DFT results

| crystal | symmetry | functional | remark | result |
|---|---|---|---|---|
| monoclinic Fr₂PbPoSe | P2₁/m | r2SCAN+rVV10 | - | cell volume V 509.1 Å³; number of formula units Z 2 |
| orthorhombic Hg₂Sn₂AsSb₃ | Amm2 | GGA-PBEsol | - | volume of the conventional unit cell 1054 Å³; number of formula units Z 4 |
| hexagonal GaBNAs | P-6m2 | MACE-MPA-0+D3(BJ) (machine-learned potential) | doubtful: it relaxed to a cell whose proportions differ from the given one's by over 8% | volume of the conventional unit cell (Z = 1) 60.26 Å³ |
| BaSrCa2Sn2 | Pmn21 | SevenNet-l3i5+D3(BJ) (machine-learned potential) | - | volume of the conventional unit cell (12 atoms) 426.4 Å³ |
| RaIn4Se7 | Pc | r²SCAN | - | unit cell volume 759.6 Å³; number of atoms in the cell 24; volume per atom 31.65 Å³ |
| MgZnSc4Se8 | F-43m | GGA-PBEsol | - | conventional cell volume (56 atoms) 1329 Å³ |
| Pb3SnSTe3 | R3m | GGA-PBEsol | - | unit cell volume (hexagonal axes, 24 atoms) 737.9 Å³ |
| orthorhombic K₂PdSe₂ | Immm | HSE | - | unit cell volume (10 atoms) 274.2 Å³ |
| monoclinic ScTi₅N₆ | C2/m | r²SCAN | - | volume of the unit cell 233.8 Å³; number of formula units Z 2 |
| cubic lithium orthoantimonate | P-43n | AM05 | - | unit cell volume (16 atoms) 183.7 Å³ |
| Zr3Cu2In3 | P-62m | r²SCAN | - | cell volume 156.7 Å³; number of formula units Z 1 |
| Cr3Fe4 | C2/m | GGA-PBEsol | - | volume of the conventional unit cell (14 atoms) 153.5 Å³ |
| tetragonal HfZrN₂ | P4/mmm | revTPSS | - | cell volume 47.02 Å³; number of formula units Z 1; volume per atom 11.75 Å³ |
| V2AlC MAX phase | P63/mmc | r²SCAN | - | unit cell volume 94.56 Å³; number of atoms in the cell 8 |
| rhombohedral Li₁₂TaBi₃O₁₆ | R3m | MACE-MPA-0 (machine-learned potential) | - | volume of the conventional unit cell (hexagonal axes) 1008 Å³; number of atoms in the cell 96; volume per atom 10.50 Å³ |
| Bi2PoSe2 | R3m | PET-MAD-S 1.6+D3(BJ) (machine-learned potential) | - | volume of the conventional unit cell (hexagonal axes, 15 atoms) 463.8 Å³ |
| L12 LiAu₃ | - | PET-OMat-S (machine-learned potential) | - | unit-cell volume 66.80 Å³; number of formula units Z 1; volume per atom 16.70 Å³ |
| tetragonal Fe₆GaSn | P4/mmm | GGA-PBEsol | - | unit cell volume (Z = 1) 99.04 Å³ |
| Ga5SbP6 | P1 | PET-OMAD-S (machine-learned potential) | - | conventional cell volume (12 atoms) 248.9 Å³; volume per atom 20.74 Å³ |
| monoclinic Li₈SbAsV₂O₁₂ | C2 | GGA-PBE | not the ground state | cell volume V (48 atoms) 448.7 Å³ |
| Al2SnSi3O11 | P1 | rVV10 | - | cell volume V 232.0 Å³; number of formula units Z 1 |
| tetragonal titanium cobalt antimonide | P4/nmm | HSE | - | volume of the conventional unit cell (6 atoms) 94.88 Å³ |
| triclinic CaMg₂Al₂Se₆ | P1 | BLYP | - | unit-cell volume (11 atoms) 331.2 Å³ |
| tetragonal KNaLaNbO₅ | P4/nmm | r²SCAN | - | unit-cell volume 277.7 Å³; number of formula units Z 2 |
| monoclinic Sr₂Pt₂InSn₃ | Cm | PET-MAD-S 1.6 (machine-learned potential) | - | unit cell volume (Z = 2) 401.6 Å³ |
| beta-molybdenum disilicide | P6₂22 | r²SCAN | - | unit cell volume 119.9 Å³; number of formula units Z 3 |
| trigonal CaAl₂Si₂ | P-3m1 | PET-OMAD-S (machine-learned potential) | - | unit-cell volume 103.1 Å³; number of atoms in the cell 5; volume per atom 20.61 Å³ |
| V3Mo2 | Fmmm | GAM | - | unit cell volume (20 atoms) 286.5 Å³ |
| tetragonal FeAg₈ | I4/mmm | PET-OMat-S (machine-learned potential) | - | volume of the unit cell (Z = 2) 311.6 Å³ |
| monoclinic Hf₇NbN₈ | C2/m | rSCAN | - | unit cell volume (32 atoms) 363.8 Å³ |
| tetragonal PbGeO₄ | I-4m2 | r²SCAN | - | volume of the unit cell (Z = 2) 157.1 Å³ |
| YAuGeTe3 | Cmcm | r2SCAN+rVV10 | - | unit cell volume 686.6 Å³; number of formula units Z 4 |